Simulation summary

When Ba2PtIn6 (P-3m1) is calculated with r2SCAN meta-GGA, the In NQCC (absolute value) is 219 MHz and the highest nuclear quadrupole resonance frequency of indium is 36.4 MHz. We ran r2SCAN+U on Co2As2O5 (C2/c) and found that its ρ is 4.84 g/cm^3 and its E_compound − E_competing phases is 148 meV/atom. We ran r2SCAN meta-GGA on CeCoPH (P4/nmm) and found that its Ce 5d contribution to N(EF) in states per eV per Ce atom is 0.33, its Ce 4f contribution to N(EF) in states per eV per Ce atom is 2.16, its Co 3d contribution to N(EF) in states per eV per Co atom is 0.51, its P 3p contribution to N(EF) in states per eV per P atom is 0.27 and its H 1s contribution to N(EF) in states per eV per H atom is 0.011. Experimentally, HfN (Fm-3m) has a formation enthalpy of -369.3 kJ/mol (298 K). When rock-salt HfN is calculated with r2SCAN meta-GGA, the enthalpy of formation is -1.88 eV per atom. We ran r2SCAN+rVV10 on a film of LaPt2(100) (Fd-3m) on BiOI(001) (P4/nmm) and found that its shortest interfacial contact distance is 3.30 Å. We ran r2SCAN shifted to the HSE06 gap on CsKRuO4 (P2_1/m) and found that its refractive index extrapolated to infinite wavelength is 1.86, its ε_inf is 3.44, its n(589 nm) is 1.92, its long-wavelength birefringence is 0.058, its Δn at 589 nm is 0.074 and its direct absorption onset at α = 1 μm⁻¹ is 2.74 eV. When AgPbInS3 (Cm) is calculated with HISS+SOC, the calculated band-gap energy is 2.50 eV. We ran WC on a (110) slab of CrMnAl2 (thickness ~10 Å, In replacing the outermost Al atoms) (remark: doubtful) and found that its D(E) averaged from about 0.2 eV below to about 0.2 eV above EF is 0.532 states/eV per atom, its spin polarization around the Fermi energy is 14.68 % and its highest spin magnetic moment among all atomic sites is 1.065 Bohr magnetons. We ran HSE06 hybrid DFT on a (101)-oriented surface of CaCrP2O7 (P-1) (terminated by 2 O, with Cr beneath, from the bulk band edges) and found that its conduction band minimum below the vacuum level is 1.81 eV. When C12H14N4O4Zn (C2/c) is calculated with r2SCAN+SOC, the r2SCAN+SOC band gap is 3.62 eV. We ran r2SCAN meta-GGA on TiNiPtGa (F-43m) and found that its average QTAIM atomic volume of Ti is 9.2 Å3, its average QTAIM atomic volume of Ni is 13.2 Å3, its average QTAIM atomic volume of Pt is 20.9 Å3 and its average QTAIM atomic volume of Ga is 12.4 Å3. When La3YO8 (Cm) is calculated with HSE06+BSE (remark: doubtful), the EB of the lowest-lying direct exciton is 1.476 eV, the lowest bright exciton energy is 3.507 eV and the 589 nm refractive index with excitonic contributions included is 2.010.